Calculated properties

1. CuInSe2 [I4_1/amd]: PET-OMAD-S (machine-learned potential) unit-cell volume 317.7 Å³, number of formula units Z 4
2. RbP3O8 [P1]: DFT (r2SCAN) unit cell volume 222.2 Å³, number of atoms in the cell 12
3. Rh3Ni2Cu [P3m1]: MACE-MPA-0 (machine-learned potential) unit cell volume (Z = 1) 77.63 Å³
4. Ti2ZnSn [I4/mmm]: HSE12 volume of the unit cell (Z = 2) 135.9 Å³
5. W4B2C3 [R-3m]: DFT (r2SCAN) unit cell volume (hexagonal axes, Z = 6) 539.5 Å³
6. C2H3KN8O2 [P-1]: r2SCAN+rVV10 volume of the conventional unit cell 339.2 Å³, number of formula units Z 2
7. TaCo6Al [P4/mmm]: DFT (PBEsol) unit cell volume (Z = 1) 90.07 Å³, volume per atom 11.26 Å³
8. Sr2Al2SiO7 [Cmm2]: hybrid DFT (HSE06) cell volume V 651.8 Å³, number of atoms in the cell 48
9. Ba2TaAs3 [Cmcm]: PET-OMAD-S (machine-learned potential) (remark: doubtful: it relaxed to a cell whose proportions differ from the given one's by over 8%) cell volume V (Z = 4) 671.6 Å³, volume per atom 27.98 Å³
10. WPd6Au2 [C2/m]: DFT (PBEsol) cell volume (18 atoms) 271.0 Å³
11. Mg2RhBi5 [Cmcm]: r2SCAN+rVV10 conventional cell volume 876.8 Å³, number of formula units Z 4
12. BiAl(BO3)2 [R-3]: hybrid DFT (HSE06) cell volume V (hexagonal axes, 30 atoms) 305.1 Å³, volume per atom 10.17 Å³
13. BaZnO2 [Cmcm]: DFT (PBEsol) unit cell volume 242.9 Å³, number of formula units Z 4
14. Ba4PtO6 [R-3c]: DFT (r2SCAN) unit cell volume (hexagonal axes, Z = 6) 1154 Å³
15. Li7NbO6 [R3]: DFT (PBEsol) unit cell volume (hexagonal axes, 42 atoms) 384.4 Å³
16. Ba7Al4Ge9 [Fmm2]: DFT (r2SCAN) volume of the conventional unit cell (Z = 4) 2331 Å³
17. InAl3P4 [Amm2]: DFT (r2SCAN) unit cell volume 346.9 Å³, number of formula units Z 2
18. Ba2ZnPb [Fm-3m]: SevenNet-0 (machine-learned potential) cell volume V 612.2 Å³, number of formula units Z 4
19. antiperovskite Li3OBr: DFT (r2SCAN) volume of the conventional unit cell (Z = 1) 62.00 Å³
20. RuOs3Al4 [Im-3m]: LAK cell volume (16 atoms) 218.0 Å³
21. CdCl2 [R-3m]: DFT (LDA) unit cell volume (hexagonal axes, 9 atoms) 209.4 Å³
22. Cs4GeBr3Cl3 [R3c]: DFT (r2SCAN) unit cell volume (hexagonal axes, 66 atoms) 2713 Å³
23. TaPt2 [Immm]: PET-OMat-S (machine-learned potential) conventional cell volume 96.45 Å³, number of atoms in the cell 6
24. inverse Heusler Mn2CoGe [F-43m]: MACE-MPA-0 (machine-learned potential) cell volume 190.2 Å³, number of formula units Z 4
25. Sn2LaTaO6 [C2/m]: MACE-MPA-0+D3(BJ) (machine-learned potential) unit cell volume (Z = 2) 309.0 Å³, volume per atom 15.45 Å³
26. SnCO4 [P2_1]: DFT (PBEsol) volume of the unit cell (Z = 2) 136.6 Å³
27. Hf3ZrIr12 [P4/mmm]: DFT (r2SCAN) unit cell volume 245.6 Å³, number of formula units Z 1
28. PdNiGe2 [Pmn2_1]: DFT (PBE) unit-cell volume 121.7 Å³, number of atoms in the cell 8
29. CdSiP2 chalcopyrite: DFT (r2SCAN) unit cell volume 339.0 Å³, number of atoms in the cell 16, volume per atom 21.19 Å³
30. Sr4Zr3TiO12 [Im-3m]: rigid-ion Morse (force field) volume of the conventional unit cell (40 atoms) 552.9 Å³, volume per atom 13.82 Å³
31. BC8 Ge: PET-OMAD-S (machine-learned potential) cell volume 333.7 Å³, number of atoms in the cell 16
32. HgGa2S2Se2 [C2]: DFT (r2SCAN) unit cell volume (14 atoms) 342.9 Å³, volume per atom 24.49 Å³